{"compound": "orthorhombic Cu10Ni2La", "space_group": "Fmmm, No. 69", "method": "r2SCAN", "distance to the convex hull [meV/atom]": 43, "cohesive energy of the solid [eV/atom]": 4.07, "DOS at the Fermi level [per eV per atom]": 0.51, "unenhanced Sommerfeld coefficient γ [mJ/(mol K²)]": 15.7, "crystallographic density Dx [g/cm^3]": 8.69}
{"compound": "tetragonal AlTaTi2", "space_group": "P4/mmm, No. 123", "method": "PBEsol+DMFT", "Sommerfeld constant [mJ/(mol K²)]": 10.676}
{"compound": "hexagonal Al3PtNiCoZr3", "space_group": "P-6, No. 174", "method": "r2SCAN", "distance to the convex hull [meV/atom]": 0.0, "cohesive energy of the solid [eV/atom]": 5.56, "DOS at the Fermi level [per eV per atom]": 0.44, "unenhanced Sommerfeld coefficient γ [mJ/(mol K²)]": 9.36, "crystallographic density Dx [g/cm^3]": 7.51, "ΔHf (incl. SOC) [eV/atom]": -0.794}
{"compound": "tetragonal ordered In0.5Ga0.25Al0.25P", "space_group": "P-4m2, No. 115", "method": "r2SCAN", "lowest zone-center optical phonon frequency (negative if imaginary) [cm-1]": 65.54, "αV/3 (300 K) [×10⁻⁶ K⁻¹]": 4.636, "mode-averaged Grüneisen parameter at room temperature": 0.684, "Cp(300 K) [J/(mol K)]": 43.88, "S(298.15 K) [J/(mol K)]": 54.42}
{"compound": "RhSbSe4", "space_group": "C2/m", "method": "r2SCAN+rVV10", "Cv (T = 50 K) [J/(mol K)]": 41.4, "Cv (T = 100 K) [J/(mol K)]": 96.0, "Cv (T = 200 K) [J/(mol K)]": 132.6, "Cv (T = 298 K) [J/(mol K)]": 141.6, "Cv (T = 600 K) [J/(mol K)]": 147.6, "Cv (T = 1000 K) [J/(mol K)]": 148.8}
{"compound": "orthorhombic Al2Mo", "space_group": "Cmmm, No. 65", "method": "PBEsol+DMFT", "Sommerfeld constant [mJ/(mol K²)]": 6.201}
{"compound": "Cu3Sn:Zn,In (6 Zn_Cu per 30 Cu sites, 5 In_Sn per 10 Sn sites)", "method": "r2SCAN", "volume change relative to the constituent elements [%]": -8.31, "formation energy relative to the pure elements [eV/atom]": -0.00938, "energy relative to competing phases [eV/atom]": 0.052}
{"compound": "monoclinic Ta2MnS6", "space_group": "C2/m, No. 12", "system": "freestanding sheet, 1 layer", "method": "PBEsol+DMFT", "Sommerfeld constant [mJ/(mol K²)]": 20.736}
{"compound": "monoclinic GaY4TeSe2", "space_group": "P2/m, No. 10", "method": "r2SCAN+rVV10", "distance to the convex hull [meV/atom]": 43, "cohesive energy of the solid [eV/atom]": 5.17, "DOS at the Fermi level [per eV per atom]": 0.42, "unenhanced Sommerfeld coefficient γ [mJ/(mol K²)]": 7.92, "crystallographic density Dx [g/cm^3]": 5.75, "ΔHf (incl. SOC) [eV/atom]": -1.624}
{"compound": "orthorhombic Ni2MgSi2", "space_group": "Cmcm, No. 63", "method": "r2SCAN", "distance to the convex hull [meV/atom]": 46, "cohesive energy of the solid [eV/atom]": 4.47, "DOS at the Fermi level [per eV per atom]": 0.33, "unenhanced Sommerfeld coefficient γ [mJ/(mol K²)]": 3.85, "crystallographic density Dx [g/cm^3]": 4.71}
{"compound": "hexagonal Hg3AsSe4Br", "space_group": "P6_3mc, No. 186", "method": "r2SCAN+rVV10", "vibrational entropy at 50 K [J/(mol K)]": 101.7, "vibrational entropy at 100 K [J/(mol K)]": 203.4, "vibrational entropy at 200 K [J/(mol K)]": 337.5, "vibrational entropy at 298 K [J/(mol K)]": 423.0, "vibrational entropy at 600 K [J/(mol K)]": 576.9, "vibrational entropy at 1000 K [J/(mol K)]": 691.2}
{"compound": "monoclinic MoSrSiO5", "space_group": "C2/c, No. 15", "method": "r2SCAN+U", "Cv (T = 50 K) [J/(mol K)]": 20.8, "Cv (T = 100 K) [J/(mol K)]": 57.6, "Cv (T = 200 K) [J/(mol K)]": 112.8, "Cv (T = 298 K) [J/(mol K)]": 143.2, "Cv (T = 600 K) [J/(mol K)]": 180.0, "Cv (T = 1000 K) [J/(mol K)]": 192.0}